First-principles data

cubic RuV14As (space group Pm-3m, no. 221) was studied in r²SCAN, where its volume of the unit cell (Z = 1) equals 211.7 Å³ and its volume per atom equals 13.23 Å³.
Within r²SCAN, hexagonal CrNb2Ta2N5 (space group P-6m2, no. 187) is found to have a volume of the unit cell (Z = 1) of 104.0 Å³ and a volume per atom of 10.40 Å³.
tetragonal RuCoSc4 (space group I422, no. 97) was studied in r²SCAN, where its volume of the unit cell equals 230.5 Å³, its number of atoms in the cell equals 12 and its volume per atom equals 19.21 Å³.
rhombohedral AgTcF6 (space group R-3, no. 148) was studied in WC, where its volume of the unit cell (hexagonal axes, 24 atoms) equals 347.8 Å³.
Within B3LYP, Rh2As (space group Fm-3m) is found to have a volume of the unit cell of 190.3 Å³ and a number of atoms in the cell of 12.
InGa3P4 (space group Amm2) was studied in GGA-PBE, where its volume of the unit cell equals 355.6 Å³ and its number of formula units Z equals 2.
Within MACE-MPA-0 (machine-learned potential), SrIrBN (space group P4/nmm) is found to have a volume of the unit cell (Z = 2) of 115.2 Å³ and a volume per atom of 14.40 Å³.
rhombohedral AuSbAsCl (space group R3m, no. 160) was studied in GGA-PBE, where its volume of the unit cell (hexagonal axes, Z = 3) equals 305.7 Å³.
tetragonal Al3Cu2Ir2 (space group I4mm, no. 107) was studied in HSE, where its volume of the unit cell (Z = 2) equals 184.2 Å³.
tetragonal SrO2 (space group I4/mmm, no. 139) was studied in SevenNet-l3i5+D3(BJ) (machine-learned potential), where its volume of the unit cell equals 84.03 Å³, its number of formula units Z equals 2 and its volume per atom equals 14.01 Å³.
Within optB88-vdW, rhombohedral Al7P4Sb3 (space group R3m, no. 160) is found to have a volume of the unit cell (hexagonal axes) of 1053 Å³ and a number of formula units Z of 3.
Within GGA-PBEsol, tetragonal AuCuRb2Cl6 (space group I4/mmm, no. 139) is found to have a volume of the unit cell (Z = 2) of 513.1 Å³.
Within r²SCAN, MnFe2Sn3 (space group Cmmm) is found to have a volume of the unit cell of 224.4 Å³ and a number of formula units Z of 2.
Within PET-MAD-S 1.6 (machine-learned potential), rock-salt TaC (space group Fm-3m, no. 225) is found to have a volume of the unit cell of 88.77 Å³ and a number of atoms in the cell of 8.
BiSbSe2Te (space group R3m) was studied in PET-OMat-S+D3(BJ) (machine-learned potential), where its volume of the unit cell (hexagonal axes, Z = 3) equals 437.2 Å³.
Within MACE-MPA-0+D3(BJ) (machine-learned potential), monoclinic PbGeAs2 (space group Cm, no. 8) is found to have a volume of the unit cell (Z = 6) of 610.6 Å³.